Calculated properties

## monoclinic HfO2 in P21/c, La on Hf's site next to S on O's site
HSE06 hybrid DFT results
remark: La_Hf–S_O(+5) may not be converged; the host may rearrange around La_Hf–S_O(+5); a level of La_Hf–S_O may be missing
defect magnetic moment μ in the q = +5 state: 0 μB

## low quartz (SiO2), C-K pair (C_Si–K_i)
HSE06 hybrid DFT results
remark: the host may rearrange around C_Si–K_i(-1)
defect magnetic moment μ in the q = -1 state: 0 μB